BaPbLu4O8 in Amm2 | r2SCAN+rVV10 | unit cell volume (Z = 2): 407.7 Å³